First-principles data

[r2SCAN meta-GGA] NaBa3SiS3 in I-43m: volume of the conventional unit cell (64 atoms) = 1999 Å³, volume per atom = 31.23 Å³